According to r²SCAN, the (101) tetragonal CaTiN2 surface (#122) (remark: may be polar) has a surface energy γ of 1.87 J/m^2.